DFT results

1. CoPt2Ni (Cmmm): LDA (remark: not the ground state) net magnetic moment 0.00 μB per formula unit
2. CrFeLiO<sub>4</sub> (Pmn2<sub>1</sub>): r2SCAN+U net magnetic moment 0.00 μB per formula unit
3. HgMg<sub>3</sub>B<sub>6</sub>O<sub>13</sub> (Cm): r2SCAN net magnetic moment 0.00 μB per formula unit
4. NbV<sub>2</sub>TiO<sub>8</sub> (P2/m): HSE06 (remark: another spin order may be lower) net magnetic moment 3.0 μB per formula unit
5. Pt5NiZn4 (P4/mmm): LDA (remark: another spin order may be lower) net magnetic moment 0.63 μB per formula unit
6. Si<sub>2</sub>PF<sub>11</sub> (P3m1): r2SCAN+rVV10 net magnetic moment 0.00 μB per formula unit
7. MoRbO<sub>3</sub>F (P2<sub>1</sub>/m): r2SCAN net magnetic moment 0.00 μB per formula unit
8. cubic MnRbF<sub>3</sub>: PBE+U (remark: in its own antiferromagnetic order) net magnetic moment 0.00 μB per formula unit
9. TlBaAg2Te4 (I4mm): r2SCAN net magnetic moment 0.00 μB per formula unit
10. Zn<sub>3</sub>Cs<sub>2</sub>SiP<sub>4</sub> (C222): LAK net magnetic moment 0.00 μB per formula unit
11. InRhMn<sub>2</sub> (F-43m): r2SCAN (remark: not the ground state) net magnetic moment 8.17 μB per formula unit
12. InSiHSe<sub>4</sub> (P2<sub>1</sub>): r2SCAN+rVV10 net magnetic moment 0.00 μB per formula unit
13. ferroelectric perovskite TiCdO<sub>3</sub> (Pna2<sub>1</sub>): r2SCANh net magnetic moment 0.00 μB per formula unit
14. ScMn6Ga2Ge4 (P-6m2): r2SCAN net magnetic moment 0.00 μB per formula unit
15. VCrNaF<sub>6</sub> (P312): r2SCAN+U (remark: the magnetic order is undecided) net magnetic moment 6.00 μB per formula unit
16. Ni<sub>5</sub>Pd (P-62m): PBEsol+SOC (remark: another spin order may be lower) net magnetic moment 3.53 μB per formula unit